r2SCANh gives nickelous oxalate (NiC2O4) in P2_1/c (remark: doubtful: the result may have an error that comes from the set-up or the analysis) a photon energy at which the absorption coefficient reaches 10 μm⁻¹ of 4.280 eV, a power reflection coefficient at 589 nm of 10.07 %, a real refractive index (589 nm) of 1.930, a real refractive index (193 nm) of 1.949 and a k at 193 nm of 0.735.
AM05 gives IrAsSe in P213 a photon energy at which the absorption coefficient reaches 10 μm⁻¹ of 2.002 eV, a power reflection coefficient at 589 nm of 49.49 %, a real refractive index (589 nm) of 5.660, a k at 589 nm of 0.683, a real refractive index (193 nm) of 1.891 and a k at 193 nm of 2.408.
PBEsol predicts that SnRaLiNaSe4 in I-4 (under biaxial strain of -0.8% in the (001) plane) has a photon energy at which the absorption coefficient reaches 10 μm⁻¹ of 2.474 eV, a power reflection coefficient at 589 nm of 26.50 %, a real refractive index (589 nm) of 3.118, a k at 589 nm of 0.102, a real refractive index (193 nm) of 1.716 and a k at 193 nm of 2.039.
rev-vdW-DF2 gives TiS2O6 in P-3m1 a photon energy at which the absorption coefficient reaches 10 μm⁻¹ of 2.854 eV, a power reflection coefficient at 589 nm of 19.39 %, a real refractive index (589 nm) of 2.574, a k at 589 nm of 0.035, a real refractive index (193 nm) of 1.507 and a k at 193 nm of 0.258.